Task: estimate the r²SCAN+rVV10 result for the CaF₂(110)/monolayer MoS₂ interface (remark: this method missed its lab check).
Answer: film k-value (static, out-of-plane) 6.94